Calculated properties

At the DFT-r2SCAN level, NiSi2 [Fm-3m] (spin-orbit: if heavy) shows a logarithmically averaged phonon energy ħω_log of 20.2 meV and a r2SCAN λ⟨ω²⟩ with spin-orbit correction where applied of 209 meV².

At the DFT-PBEsol level, tetragonal Sc₄Mg₃Cu [P4/mmm] shows a logarithmically averaged phonon energy ħω_log of 10.0 meV, an intrinsic London penetration depth of 67 nm, a clean-limit coherence length of 1706 nm and an electron–phonon coupling constant times mean square phonon energy of 108 meV².